Calculated properties

Crystal, Space group, Method, Result
SrNiSO₆, "P312, #149", DFT (PBEsol), volume of the unit cell (9 atoms) 102.6 Å³
GeSiS₄, "P4̄m2, #115", r2SCAN+rVV10, volume of the unit cell 129.1 Å³; number of formula units Z 1; volume per atom 21.52 Å³
Sr₈Cu₃In₄N₅, "Immm, #71", r2SCAN+rVV10, volume of the unit cell 882.8 Å³; number of formula units Z 2; volume per atom 22.07 Å³
rhombohedral Bi₂Se₃, "R3̄m, #166", DFT (PBEsol), volume of the unit cell (hexagonal axes) 421.9 Å³; number of atoms in the cell 15
BaVC, "P2/c, #13", r2SCAN meta-GGA, volume of the unit cell (Z = 16) 1277 Å³; volume per atom 26.61 Å³
HgCdBe₂Se₄, "I4̄, #82", r2SCAN+rVV10, volume of the unit cell (16 atoms) 352.3 Å³; volume per atom 22.02 Å³
Cd₂SnCuO₄, "Imm2, #44", r2SCAN meta-GGA, volume of the unit cell (16 atoms) 250.4 Å³
Ba₂SrRuSe₆, "I4/m, #87", SevenNet-l3i5 (machine-learned potential), volume of the unit cell (Z = 2) 589.6 Å³
cubic CsGeBr₃, -, DFT (PBEsol), volume of the unit cell 163.0 Å³; number of atoms in the cell 5
LiGeBO₄, "I4̄, #82", HSE06 hybrid DFT, volume of the unit cell 140.0 Å³; number of formula units Z 2
CuAg₃Au₂, "C2/m, #12", r2SCAN meta-GGA, volume of the unit cell (12 atoms) 197.4 Å³
YMg₃N₃, "R3̄m, #166", r2SCAN meta-GGA, volume of the unit cell (hexagonal axes) 1112 Å³; number of atoms in the cell 84; volume per atom 13.24 Å³
Sc₂RuLi, "Fm3̄m, #225", r2SCAN meta-GGA, volume of the unit cell 277.1 Å³; number of atoms in the cell 16
PtWO₄, "Cmmm, #65", HSE06 hybrid DFT, volume of the unit cell 199.4 Å³; number of formula units Z 2
Rh₂Cd₃In, "Fmmm, #69", HSE06 hybrid DFT, volume of the unit cell (Z = 4) 500.9 Å³
CsLuO₂, "Ima2, #46", r2SCAN meta-GGA, volume of the unit cell (Z = 4) 363.4 Å³; volume per atom 22.71 Å³